DFT results

Crystal & Symmetry & Functional & Result \\
\hline
PdNiB$_{2}$ & Pmn2$_{1}$ & DFT-PBEsol & θ$_{D}$ from elastic constants 496.2 K \\
Pd$_{2}$InSe$_{3}$ & P$\bar{3}$m1 & r2SCAN, from the Fermi surface & mean intraband plasma frequency 3.02 eV \\